Computed values

Hf4AgZnAl6 (C2/m); MACE-MPA-0 (machine-learned potential); unit-cell volume (24 atoms): 418.3 Å³
Zr4Rh2N (Fd-3m); r2SCAN; cell volume V (112 atoms): 1904 Å³